First-principles data

Within AM05, cubic Rb3Bi (space group Fm-3m) is found to have a volume of the unit cell (16 atoms) of 732.1 Å³.
Within r²SCAN, CdZn5SSe5 (space group Pm) is found to have a volume of the unit cell of 277.2 Å³, a number of formula units Z of 1 and a volume per atom of 23.10 Å³.
CaZnAlGe2 (space group P3m1) was studied in r²SCAN, where its volume of the unit cell equals 106.6 Å³, its number of formula units Z equals 1 and its volume per atom equals 21.33 Å³.
NaBa2AcSe4 (space group P2/m) was studied in r²SCAN+rVV10, where its unit cell volume (8 atoms) equals 264.9 Å³ and its volume per atom equals 33.11 Å³.
Na2PtIBr5 (space group P1) was studied in HSE06+D3(BJ), where its unit cell volume (Z = 1) equals 248.1 Å³ and its volume per atom equals 27.57 Å³.
Within r²SCAN, ZrN (space group P-62m) is found to have a unit cell volume of 79.09 Å³ and a number of atoms in the cell of 6.
paraguanajuatite (Bi2Se3) was studied in PBEsol+D3(BJ), where its volume of the unit cell (hexagonal axes) equals 398.0 Å³ and its number of atoms in the cell equals 15.
Within r²SCAN, Mg4Pt2GaGe (space group P-6m2) is found to have a volume of the conventional unit cell of 141.2 Å³, a number of formula units Z of 1 and a volume per atom of 17.65 Å³.
FeCo6 (space group C2/m) was studied in r²SCAN, where its unit cell volume (Z = 2) equals 154.8 Å³.
Within GGA-PBEsol, TlGeSbBr6 (space group P312) is found to have a unit cell volume (9 atoms) of 313.6 Å³ and a volume per atom of 34.84 Å³.
Within r²SCAN, BaSnF6 (space group R-3) is found to have a conventional cell volume (hexagonal axes, 24 atoms) of 350.9 Å³.
cubic Laves phase GdFe2 was studied in AM05, where its unit cell volume (Z = 8) equals 360.7 Å³.
NaLaRu2O6 (space group Fm-3m) was studied in SevenNet-l3i5 (machine-learned potential), where its volume of the unit cell (40 atoms) equals 488.9 Å³.
ZrTiPt2Si4 (space group Pm) was studied in GGA-PBE, where its unit cell volume equals 122.4 Å³ and its number of formula units Z equals 1.
Mg6InSn (space group P4/mmm) was studied in optB88-vdW, where its unit-cell volume (Z = 1) equals 179.7 Å³.
Within r²SCAN, BaSb (space group P-6m2) is found to have a volume of the unit cell (Z = 2) of 175.0 Å³ and a volume per atom of 43.74 Å³.
CdAlCl4 (space group P-1) was studied in r²SCAN+D4, where its unit cell volume equals 329.6 Å³ and its number of atoms in the cell equals 12.
TaNb2VN4 (space group P3m1) was studied in r²SCAN, where its unit-cell volume equals 82.41 Å³ and its number of formula units Z equals 1.
Within LDA, Mg2HfTiO6 (space group Fm-3m) is found to have a cell volume V of 472.4 Å³ and a number of formula units Z of 4.
Ag7Cu (space group Fm-3m) was studied in MACE-MPA-0 (machine-learned potential), where its volume of the unit cell equals 556.2 Å³, its number of atoms in the cell equals 32 and its volume per atom equals 17.38 Å³.
Within MACE-MPA-0 (machine-learned potential), Ag5Sn (space group Cmmm) is found to have a cell volume (Z = 2) of 227.7 Å³.
La3BiN (space group Cmcm) was studied in r²SCAN+rVV10, where its unit-cell volume (20 atoms) equals 577.0 Å³.
Within r²SCAN, Y2Pt2Ga3 (space group P-1) is found to have a volume of the unit cell of 132.6 Å³ and a number of atoms in the cell of 7.
Within PET-MAD-S 1.6 (machine-learned potential), Li8HfO6 (space group R-3) is found to have a unit cell volume (hexagonal axes, Z = 3) of 393.8 Å³.
SrHgO2 (space group R-3m) was studied in r²SCAN, where its cell volume V (hexagonal axes, 12 atoms) equals 242.6 Å³.
MnPd6Au2 (space group C2/m) was studied in GGA-PBEsol, where its cell volume (Z = 2) equals 269.4 Å³.
Within HSE, Li2CdSiTe4 (space group I-42m) is found to have a conventional cell volume (Z = 2) of 487.0 Å³.
Within GGA-PBE, breithauptite (NiSb) (space group P6_3/mmc) is found to have a unit-cell volume (4 atoms) of 70.50 Å³ and a volume per atom of 17.62 Å³.
Within GGA-PBEsol, Ge2BiSbTe5 (space group Cm) is found to have a unit cell volume (18 atoms) of 551.4 Å³.
Cd2GeSe4 (space group I-4) was studied in MACE-MPA-0 (machine-learned potential), where its conventional cell volume equals 397.4 Å³ and its number of formula units Z equals 2.
TaAl5 (space group Amm2) was studied in GGA-PBEsol, where its unit-cell volume (Z = 2) equals 193.3 Å³.
Within r²SCAN, Hf2MoRu (space group P4/mmm) is found to have a volume of the unit cell of 69.95 Å³ and a number of atoms in the cell of 4.